Calculated properties

Calculations on NbYS4 (C2/c) with PBEsol yield a ΔEf of -1.38 eV/atom.
Calculations on Sc2MgTe4 (R-3m) with r2SCAN+D3(BJ) yield a ΔEf of -1.28 eV/atom.
With r2SCAN, we obtain for Nb6GeTe (Pm-3) a ΔEf of -0.32 eV/atom.
Calculations on Cs2PbF6 (P-3m1) with r2SCAN yield a ΔEf of -2.66 eV/atom.
With r2SCAN+rVV10, we obtain for Te3SeO8 (P-1) a ΔEf of -1.04 eV/atom.
Calculations on Nb7W5 (Cmmm) with PET-OMat-S (machine-learned potential) yield a ΔEf of -0.02 eV/atom.
Calculations on monazite CrLaO4 with r2SCAN+U yield a ΔEf of -2.79 eV/atom.
With r2SCAN+U, we obtain for weberite InCuNa2F7 a ΔEf of -2.66 eV/atom.
Calculations on Ra2HIO6 (Cm) with r2SCAN yield a ΔEf of -1.70 eV/atom.
With LDA, we obtain for NiCu15 (P-6m2) (remark: doubtful: it includes the strain energy of another functional's geometry) a ΔEf of 0.03 eV/atom.
Calculations on SnZn2SiO6 (R3) with HSE06 yield a ΔEf of -1.88 eV/atom.
Calculations on Au2HfAl (Fm-3m) with PET-OMat (a learned potential that was trained on PBE), at its own relaxed structure and not DFT's yield a ΔEf of -0.53 eV/atom.